With r²SCAN+rVV10, we obtain for triclinic C₂₂H₁₈CuLu₂N₂O₁₈ in P1̄, No. 2 a net magnetic moment of 0.02 μB/atom. With r2SCAN, we obtain for tetragonal Co₈Pt in I4/mmm, No. 139 a net magnetic moment of 1.72 μB/atom. Calculations on triclinic Na₂ZnSiSe₃S in P1, No. 1 with r²SCAN+rVV10 yield a net magnetic moment of 0.00 μB/atom. With r²SCAN+rVV10, we obtain for orthorhombic Ba₂MgPuS₅ in Cmc2₁, No. 36 a net magnetic moment of 0.44 μB/atom. With PBEsol, we obtain for tetragonal Cu₆BeSe₂ in P4̄m2, No. 115 a net magnetic moment of 0.00 μB/atom. Calculations on double perovskite La₂FeCoO₆ in R3̄, No. 148 (uniaxial strain ∥ [0001]: -0.75%) with r²SCAN+SOC yield a net magnetic moment of 0.50 μB/atom. With r²SCAN+U+rVV10, we obtain for monoclinic Ti₃Br₇Cl in Cm, No. 8 a net magnetic moment of 0.36 μB/atom. Calculations on tetragonal YFe₂Al₂C in P4/mmm, No. 123 with PBEsol yield a net magnetic moment of 0.00 μB/atom. Calculations on orthorhombic ErFe₃N₄ in Amm2, No. 38 with r2SCAN (remark: 4f moments left out) yield a net magnetic moment of 0.00 μB/atom. Calculations on orthorhombic CsThAgPo₃ in Cmcm, No. 63 with r²SCAN+rVV10 yield a net magnetic moment of 0.00 μB/atom. Calculations on monoclinic MnTiO₄ in P2₁/c, No. 14 with r²SCAN+U yield a net magnetic moment of 0.00 μB/atom. Calculations on monoclinic CrF₄ in C2/c, No. 15 with r²SCAN+U yield a net magnetic moment of 0.00 μB/atom.